{"formula": "LiAmO2", "sg": "Pnma", "xc": "r2SCAN meta-GGA", "energy above hull [meV/atom]": 43, "cohesive energy [eV/atom]": 5.10, "states at Fermi level [per eV per atom]": 0.27, "unenhanced Sommerfeld coefficient [mJ/(mol K²)]": 2.52, "density [g/cm³]": 8.64, "formation energy with spin-orbit coupling [eV/atom]": -2.755}
{"formula": "Ag₅Zr", "sg": "C2/m", "xc": "r2SCAN meta-GGA", "energy above hull [meV/atom]": 57, "cohesive energy [eV/atom]": 3.32, "states at Fermi level [per eV per atom]": 0.46, "unenhanced Sommerfeld coefficient [mJ/(mol K²)]": 6.54, "density [g/cm³]": 9.67}